{"formula": "hafnium tin carbide MAX phase", "xc": "MACE-MPA-0 (machine-learned potential)", "unit-cell volume [Å³]": 139.5, "number of atoms in the cell": 8}
{"formula": "MnPrCaO4", "sg": "Aem2", "xc": "PBE+U", "unit-cell volume [Å³]": 370.7, "number of formula units Z": 4}
{"formula": "Rb2Ni4O11N", "sg": "P3m1", "xc": "r²SCAN+rVV10", "unit-cell volume [Å³]": 266.0, "number of atoms in the cell": 18}
{"formula": "SnAlAgTe4", "sg": "I-4", "xc": "MACE-MPA-0+D3(BJ) (machine-learned potential)", "unit-cell volume [Å³]": 454.6, "number of formula units Z": 2}
{"formula": "cubic magnesium peroxide", "xc": "r²SCAN", "unit-cell volume (12 atoms) [Å³]": 112.4}
{"formula": "Al2AsSb", "sg": "P-4m2", "xc": "TPSS", "unit-cell volume [Å³]": 105.8, "number of formula units Z": 1}
{"formula": "UNI", "sg": "P4/nmm", "xc": "SevenNet-l3i5 (machine-learned potential)", "unit-cell volume [Å³]": 156.2, "number of formula units Z": 2}
{"formula": "Zr2TiPt", "sg": "P4/mmm", "xc": "PBEsol", "unit-cell volume (Z = 1) [Å³]": 74.35, "volume per atom [Å³]": 18.59}